First-principles data

MnCoNi6 intermetallic [P4/mmm]
functional: PBE+rVV10L
net moment: 8.82 μB per formula unit

CoCu2Ba2O2Se2 [I4/mmm]
functional: HSE06
remark: another spin order may be lower
total magnetic moment per formula unit: 2.64 μB

BiYO2Te [I4mm]
functional: r2SCAN
magnetic moment per formula unit: 0.00 μB

zinc uranate [Imma]
functional: r²SCAN+rVV10
total spin moment: 0.00 μB per formula unit

scandium manganese silicide ScMnSi [P4/nmm]
functional: PBEsol
remark: other calculations of this phase find no net moment
magnetic moment: 2.00 μB per formula unit

bismuth palladium telluride Bi2Pd2Te5 [P-3m1]
functional: r2SCAN
magnetic moment: 0.00 μB/formula unit

PtAgBi2 [P-3m1]
functional: r²SCAN+rVV10
magnetic moment: 0.00 μB/formula unit

Mg2CdZnSe4 [Pmn21]
functional: r2SCAN
total magnetic moment: 0.00 μB per formula unit

PtMnCa2Si2O10 [P2/c]
functional: r2SCAN
net moment: 0.00 μB per formula unit

ZnSi2As2 [I4_1/amd]
functional: r²SCAN+rVV10
magnetic moment: 0.00 μB per formula unit

magnesium metaborate [P2_1/c]
functional: r2SCAN
magnetic moment: 0.00 μB per formula unit

cesium yttrium oxide CsYO2 [P6_3/mmc]
functional: r²SCAN+rVV10
total spin moment per formula unit: 0.00 μB

Cu3GeNb3O11 [R-3c]
functional: r²SCAN+U
magnetic moment: 0.00 μB per formula unit

Co2NiAl intermetallic [P4/mmm]
functional: r²SCAN+rVV10
remark: other calculations of this phase find no net moment
magnetic moment per formula unit: 3.13 μB

yttrium gallium sulfide Y6GaS5 [C2/m]
functional: r²SCAN+rVV10
net magnetic moment per formula unit: 0.00 μB

Pt2NiAl intermetallic [I4/mmm]
functional: r2SCAN
magnetic moment: 0.97 μB/formula unit

tantalum molybdenum chromium carbide TaMoCrC [P6_3mc]
functional: r2SCAN
magnetic moment: 0.00 μB per formula unit

Tb2(CN2)3 [R-3c]
functional: r2SCAN
remark: 4f moments left out
total spin moment: 0.00 μB/formula unit

uranium niobium carbide U3NbC4 [P2/c]
functional: r²SCAN+rVV10
magnetic moment: 0.00 μB/formula unit

potassium aluminum sulfide KAlS2 [R-3m]
functional: r2SCAN
total spin moment per formula unit: 0.00 μB

palladium platinum zinc iodide Pd4PtZnI [P4/mmm]
functional: r2SCAN
total spin moment: 0.00 μB/formula unit

MnCu2SiS3Te [Cm]
functional: r²SCAN+rVV10
remark: not the ground state
magnetic moment: 5.00 μB per formula unit

cesium scandium carbide CsSc26C20 [Fm-3m]
functional: r2SCAN
remark: the magnetic order is undecided
net moment: 1.93 μB per formula unit

Mg2Pt3Al intermetallic [P4/mmm]
functional: PBE
magnetic moment: 0.00 μB/formula unit